{"formula": "SnGe2", "sg": "Imma", "case": "(110) surface, 4.0 Å film, hydrogen-capped", "xc": "r²SCAN", "surface energy relative to the bulk and H2 molecules [J/m²]": 0.384}